Simulation summary

HfSn<sub>2</sub> [No. 63], under biaxial strain of -0.75% in the (001) plane by PBEsol (remark: without LO-TO splitting) → highest Γ-point phonon frequency 178 1/cm
cubic Laves phase NbCr<sub>2</sub> by r2SCAN-L → unit cell dimension a 6.932 Å [observed: a = 6.95 Å (MgCu2 type)]